formula	symmetry	theory	result
Nb3Ag2	I4/mmm	MACE-MPA-0 (machine-learned potential)	unit cell volume 181.7 Å³; number of atoms in the cell 10
LaOI	P4/nmm	PET-OMat-S+D3(BJ) (machine-learned potential)	unit cell volume 153.9 Å³; number of atoms in the cell 6
GeO4Si	Cmmm	DFT (LDA)	unit cell volume 100.2 Å³; number of atoms in the cell 12
indium telluride In3Te4	R-3m	optB86b-vdW	unit cell volume (hexagonal axes) 747.8 Å³; number of formula units Z 3
zinc chloride ZnCl2	C2/m	optB88-vdW	unit cell volume (6 atoms) 129.0 Å³
CSi	P3m1	DFT (LDA)	unit cell volume (10 atoms) 101.8 Å³
Cd6S5Se	Cm	DFT-PBEsol	unit cell volume 608.5 Å³; number of atoms in the cell 24
α-La2O9W2	-	MACE-MPA-0+D3(BJ) (machine-learned potential)	unit cell volume (Z = 2) 355.5 Å³
nickel silver gold carbide Ni9Ag2AuC3	P-3m1	SevenNet-0 (machine-learned potential)	unit cell volume 169.8 Å³; number of formula units Z 1
W-Mo compound WMo	Pmmm	EAM (force field)	unit cell volume 127.0 Å³; number of formula units Z 4; volume per atom 15.87 Å³
C13H16Ru	P-1	optB88-vdW	unit cell volume (60 atoms) 497.0 Å³
mercury selenide HgSe	Cmc21	Stillinger-Weber (force field)	unit cell volume 225.2 Å³; number of formula units Z 4